Simulation summary

1. rubidium hexafluorohafnate (No. 164): r2SCAN rms displacement of Rb along c at 298 K 0.147 angstrom, √⟨u_⊥c²⟩ of Rb at 298 K 0.138 angstrom, rms displacement of Hf along c at 298 K 0.117 angstrom, √⟨u_⊥c²⟩ of Hf at 298 K 0.106 angstrom, rms displacement of F along c at 298 K 0.168 angstrom, √⟨u_⊥c²⟩ of F at 298 K 0.167 angstrom
2. D022 NbGa3, uniaxially strained by -0.8% along [001]: PBEsol+DMFT largest long-lived d-shell local moment in the paramagnetic state 0.065 μB, largest instantaneous d-shell magnetic moment 1.712 μB, quasiparticle mass enhancement 1/Z 1.084
3. GaGeMoO6 (No. 102): r2SCAN+U m_e* in the ab plane 1.9 mₑ, electron effective mass along c 12 mₑ
4. C6H8O4Zn (No. 2): r2SCAN+rVV10 exfoliation energy normalised by in-plane area 11.5 meV Å⁻², E_exf 10 meV/atom, single-layer ionisation potential 6.23 eV, monolayer electron affinity χ 0.63 eV, vertical distance between the top and bottom atoms of a layer 10.10 angstrom